DFT results

trigonal BaSi2 [P-3m1] by GGA-PBE => unit cell volume 77.20 Å³, number of formula units Z 1
NbInS2 [P-6m2] by GGA-PBEsol => unit cell volume (4 atoms) 80.46 Å³
ScPd2LiTe2 [R-3m, #166] by r2SCAN+rVV10 => unit cell volume (hexagonal axes) 376.4 Å³, number of atoms in the cell 18, volume per atom 20.91 Å³
HgBe4Te5 [I-4m2, #119] by GFN1-xTB (tight binding) => unit cell volume 466.7 Å³, number of formula units Z 2
delta1-MoN by DFT-LDA => unit cell volume (2 atoms) 19.62 Å³, volume per atom 9.808 Å³
SnPbSi6C4Ge4 [Amm2] by r²SCAN => unit cell volume (Z = 2) 536.6 Å³
MoAgAsO6 [P-31c, #163] by r²SCAN => unit cell volume (18 atoms) 222.8 Å³, volume per atom 12.38 Å³
AgMo [P21/m, #11] by EAM (force field) (remark: doubtful) => unit cell volume 69.87 Å³, number of formula units Z 2